Simulation summary

1. 1T-silicon ditelluride, -2.4% strain applied along the [1-100] axis: LDA DOS within ~0.2 eV of EF 0.444 states/eV per atom, mean magnitude of the group velocity on the Fermi surface 5.814 10⁵ m/s, elastic strain energy 2.996 meV per atom, uniaxial stress (+ tensile, − compressive) -1.201 GPa